TlAc(SeO₄)₂ (C2/m, #12) | DFT-r2SCAN | m_h* along b 3.5 m_0 | hole effective mass at 11° from [101̄] 3.7 m_0 | hole effective mass at 15° from [101] 15 m_0
Sr₂AuIn₇ (P4mm, #99), In_{Sr}[0] (next to 4 Au and 12 In), supercell size: 30 atoms | r2SCAN+rVV10 | electronic DOS in a window of about ±0.4 eV centered on the Fermi energy 0.308 states/eV per atom
CdZnSeTe (Pmm2, #25) | DFT-r2SCAN | incompressibility 51 GPa
Sr3GeO (Pnma), holes | r2SCAN+SOC (remark: The undoped crystal's own electrons and holes change the coefficient by 10 μV/K or more up to 10¹⁸ per cm³ at 600 K and up to 10¹⁹ at 900 K, and the second set's often at heavier doping and lower temperature too. Those values hang on the gap, and on giving electrons and holes the same relaxation time. r2SCAN usually makes a gap too narrow. HSE06 gives these bands a gap of 0.70 eV) | 900 K Seebeck coefficient when doped to 1e+18 carriers per cubic centimeter 107 uV/K | 900 K Seebeck coefficient when doped to 1e+19 carriers per cubic centimeter 362 uV/K | 900 K Seebeck coefficient when doped to 1e+20 carriers per cubic centimeter 213 uV/K | 900 K Seebeck coefficient when doped to 1e+21 carriers per cubic centimeter 75 uV/K
K₃NaPu₂O₆ (C2/c, #15) | r2SCAN shifted to the HSE06 gap | energy at which direct absorption first reaches 1 per micrometre 2.96 eV | calculated absorption edge offset above E_g 0.21 eV | energy at which direct absorption first reaches 10 per micrometre 2.99 eV | 589 nm absorption coefficient due to k-conserving transitions 0.00 per μm | limiting efficiency of a 0.5-micrometre-thick solar cell based on the direct absorption spectrum 4.7 %
ZnV₂Te₂O₁₀ (P1̄, #2), for T = 300 K | DFT-r2SCAN | median free path ℓ of the phonons that carry heat 12 nm | median phonon group velocity (heat-carrying modes) 2.7 km s⁻¹ | median relaxation time τ of the heat carriers 4.6 ps
C₂H₇Cl₂MnNO₂ (C2/c, #15) | r2SCAN+U+rVV10 | n-type DOS effective mass 8.4 m_0 | electron effective density of states (Nc) at 300 K 6.1e+20 cm^-3 | energy separation to the next conduction band of the same spin 0.00 eV | hole effective mass 22 m_0 | hole density-of-states effective mass 15 m_0 | effective density of states in the valence band at 300 K 1.5e+21 cm^-3
Rh₄Zn₂InGa (P4/mmm, #123) | DFT-r2SCAN | bulk resistivity times mean free path along the axis where the product is largest 14.4 ×10⁻¹⁶ Ω m²
CsPuH₂Br₈ (P1̄, #2) | r2SCAN+rVV10 shifted to the HSE06 gap | calculated absorption edge offset above E_g 0.16 eV | energy at which direct absorption first reaches 10 per micrometre 1.88 eV | 589 nm absorption coefficient due to k-conserving transitions 12 per μm | limiting efficiency of a 0.5-micrometre-thick solar cell based on the direct absorption spectrum 26.4 %
rosiaite-type PbSb₂O₆, -1.5% biaxial strain parallel to (0001) | DFT-r2SCAN | directionally averaged hole effective mass (harmonic mean) 0.655 m_0 | total energy per atom referenced to zero strain 6.162 meV per atom | mean in-plane stress (negative in compression) -4.424 GPa
TiMnIrAl (I4̄m2, #119) | DFT-r2SCAN | mean net atomic charge of Ti from Bader analysis 1.39 e | mean net atomic charge of Mn from Bader analysis 0.11 e | mean net atomic charge of Ir from Bader analysis -3.13 e | mean net atomic charge of Al from Bader analysis 1.64 e
In₂Ga₂N₃Sb (Amm2, #38) | DFT-HSE06 (remark: without LO-TO splitting) | top zone-centre optical mode 549 cm⁻¹
GdAg₃Br₆ (C2, #5) | r2SCAN+rVV10 | calculated bandgap 1.99 eV
Mg2TiO4 (P4122), Ti vacancy, in the growth that favours it most | r2SCAN with HSE06 band edges (remark: further charges may be stable) | defect formation energy E^f for a mid-gap Fermi level 5.73 eV
La₆CoIn₂C (R3̄, #148) | DFT-r2SCAN | electric field gradient (EFG) V_zz at lanthanum nuclei -11.5 ×10²¹ V/m² | lanthanum electric field gradient (EFG) asymmetry parameter 0.28 | abs(C_Q) for La 57.1 MHz | max. NQR freq. (La) 12.1 MHz | electric field gradient (EFG) V_zz at cobalt nuclei -0.26 ×10²¹ V/m² | cobalt electric field gradient (EFG) asymmetry parameter 0.01
Be₂Ge₂AsP₃ (C2, #5) | DFT-r2SCAN (remark: signs depend on the cell's orientation) | piezoelectric tensor component e14 0.07 C/m2 | piezoelectric tensor component e16 -0.12 C/m2 | piezoelectric tensor component e21 -0.15 C/m2 | piezoelectric tensor component e22 -0.02 C/m2 | piezoelectric tensor component e23 0.07 C/m2 | piezoelectric tensor component e25 0.09 C/m2